## Sr2MnSnO6 (P4/mmm)
r2SCAN+U results
field gradient Vzz (Sr): 0.47 ×10²¹ V/m²
field gradient's asymmetry (Sr): 0.00
quadrupole coupling size (Sr): 3.48 MHz
highest NQR line (Sr): 0.581 MHz
field gradient Vzz (Mn): -7.43 ×10²¹ V/m²
field gradient's asymmetry (Mn): 0.00

## Sr2Au2Ge (C2/m)
r2SCAN results
field gradient Vzz (Ge): -5.84 ×10²¹ V/m²
field gradient's asymmetry (Ge): 0.52
quadrupole coupling size (Ge): 27.7 MHz
highest NQR line (Ge): 4.51 MHz

## ScPdAl2 (Cmcm)
r2SCAN results
field gradient Vzz (Sc): -2.66 ×10²¹ V/m²
field gradient's asymmetry (Sc): 0.89
quadrupole coupling size (Sc): 14.2 MHz
highest NQR line (Sc): 2.78 MHz
field gradient Vzz (Pd): 4.06 ×10²¹ V/m²
field gradient's asymmetry (Pd): 0.38

## AgTiWO6 (C2/c)
r2SCAN results
field gradient Vzz (Ag): -10.9 ×10²¹ V/m²
field gradient's asymmetry (Ag): 0.36
field gradient Vzz (Ti): 2.11 ×10²¹ V/m²
field gradient's asymmetry (Ti): 0.35
quadrupole coupling size (Ti): 12.6 MHz
highest NQR line (Ti): 2.67 MHz

## Rh2In3 (P-3m1)
r2SCAN results
field gradient Vzz (Rh): -1.35 ×10²¹ V/m²
field gradient's asymmetry (Rh): 0.00

## MgPdTeO6 (P-31c)
r2SCAN results
field gradient Vzz (O): -14.5 ×10²¹ V/m²
field gradient's asymmetry (O): 0.38
quadrupole coupling size (O): 8.99 MHz
highest NQR line (O): 2.62 MHz

## ZnCr3O(PO4)3 (P21/m)
r2SCAN+U results
field gradient Vzz (Zn): -1.42 ×10²¹ V/m²
field gradient's asymmetry (Zn): 0.34
quadrupole coupling size (Zn): 4.19 MHz
highest NQR line (Zn): 1.23 MHz

## Mg8IrBi2 (C2/m)
r2SCAN results
field gradient Vzz (Bi): -7.79 ×10²¹ V/m²
quadrupole coupling size (Bi): 79.5 MHz
highest NQR line (Bi): 13.2 MHz